Calculated properties

| Compound | Space group | Case | Method | Theoretical bandgap energy [eV] |
|---|---|---|---|---|
| Ba2AgNpS5 | Cmc21 | - | HSE | 0.87 |
| BaIn₂Pt₂ | #139 | - | HSE | 0.00 |
| Ba2ZnN2 | I4/mmm | - | HSE | 1.23 |
| S₃Y₄Zn | #139 | - | r²SCAN | 0.00 |
| Sc3RhB7 | Cmcm | - | r²SCAN | 0.00 |
| NiRu₂Si₂Sn | #123 | at the lattice parameters of Ru₂NiGeSi₂ | GGA-PBEsol | 0.00 |
| AlN₂Sc | #123 | +1.6% equibiaxial strain in (001), other strain components zero | GGA-PBEsol | 0.67 |
| GaIn₄Sn | #12 | - | r²SCAN | 0.00 |
| Ir₆ScSi₄ | #187 | - | r²SCAN | 0.00 |
| Mg₂Te₃Zn | #44 | - | G0W0 with spin-orbit coupling | 3.22 |
| Cl₂HIn | #166 | - | WC | 2.97 |
| C₁₂H₁₆Cl₂N₄Ni | #14 | - | r2SCAN+rVV10 | 2.57 |
| CdNp₂O₉Tl₃ | #164 | - | r2SCAN+U | 0.00 |
| C₂N₂ | #61 | - | GLLB-SC | 7.41 |
| GeO₈P₂Sr | #12 | biaxially strained by +1.2% in the (001) plane | GGA-PBEsol | 4.13 |
| GaAl4PAs4 | Imm2 | at 6 GPa | PBE0 | 2.64 |
| thortveitite-type Mn₂O₇P₂ | #12 | - | HSE | 4.66 |
| Mn₆S₄SeTe | #8 | at the lattice parameters of Cd₆S₄SeTe | PBEsol+DMFT | 1.99 |
| Au₄BaSr₂ | #122 | - | r²SCAN | 0.00 |
| Cu₄MgPt | #216 | - | HSEsol+SOC | 0.00 |
| NbO₇Y₃ | #2 | - | HSE | 4.46 |
| Bi₂In₂Sn₅ | #12 | - | r2SCAN+rVV10 | 0.00 |
| Ca₁₆HgO₄₈Ti₁₅ | #2 | - | r2SCANh | 1.55 |
| CaNiO₈Se₂ | #148 | - | HSE | 5.00 |